crystal & space group & method & result \\
\hline
Ba2TiNb4O9 & P4/mmm, #123 & r²SCAN & unit cell volume (Z = 1) 209.8 Å³; volume per atom 13.11 Å³ \\
HfPtGe & Pnma & PBEsol & unit cell volume 198.3 Å³; number of formula units Z 4; volume per atom 16.52 Å³ \\
TaAu5 & C2/m, #12 & MACE-MPA-0 (machine-learned potential) & unit cell volume (12 atoms) 216.2 Å³ \\
YGaSi & P-6m2, #187 & r²SCAN & unit cell volume (3 atoms) 58.77 Å³ \\
HfSe5 & Cmcm & r2SCAN+rVV10 & unit cell volume (Z = 4) 623.5 Å³; volume per atom 25.98 Å³ \\
FePt & R-3m, #166 & PBEsol & unit cell volume (hexagonal axes) 80.98 Å³; number of formula units Z 3; volume per atom 13.50 Å³ \\
In2AlGaP2As2 & Fmm2 & r²SCAN & unit cell volume 773.7 Å³; number of formula units Z 4 \\
B7N3As2Sb2 & R3m, #160 & r²SCAN & unit cell volume (hexagonal axes) 492.0 Å³; number of formula units Z 3; volume per atom 11.72 Å³ \\
Ca3Sn5GeP6 & Cm, #8 & rev-vdW-DF2 & unit cell volume 722.2 Å³; number of atoms in the cell 30 \\
LiHfZrN3 & R-3m, #166 & r²SCAN & unit cell volume (hexagonal axes, Z = 6) 408.6 Å³ \\
Bi2Pd2Te5 & P-3m1 & r²SCAN & unit cell volume 246.1 Å³; number of formula units Z 1 \\
ZnHf2O5 & Cc, #9 & r²SCAN & unit cell volume 1832 Å³; number of atoms in the cell 160 \\
InTe & P63/mmc, #194 & PBEsol & unit cell volume 144.7 Å³; number of formula units Z 2 \\
Ni4InSb & P-6m2, #187 & PET-OMat-S (machine-learned potential) & unit cell volume (Z = 1) 83.89 Å³; volume per atom 13.98 Å³ \\
ordered Sr0.8Ca0.2Se & I4/mmm, #139 & r2SCAN+rVV10 & unit cell volume (20 atoms) 590.6 Å³; volume per atom 29.53 Å³ \\
NaSb(PO4)2 & R-3 & r2SCAN+rVV10 & unit cell volume (hexagonal axes) 431.3 Å³; number of formula units Z 3; volume per atom 11.98 Å³ \\